Computed values

According to r2SCAN with HSE06 band edges, a N monovacancy in monoclinic CsLiCN2 [P2/c] (optimal growth conditions for forming the defect) has a midgap formation energy of 0.56 eV.
According to r2SCAN+rVV10, the Mössbauer hyperfine parameters of 119Sn in rhombohedral SnSbSe [R-3m] has an isomeric shift of Sn referred to CaSnO3 or SnO2 of 2.94 mm/s, a nuclear quadrupole splitting of Sn of 0.59 mm/s, a Vzz at the Sn nucleus of -7.10 ×10²¹ V/m² and a Sn quadrupolar asymmetry parameter ηQ of 0.00.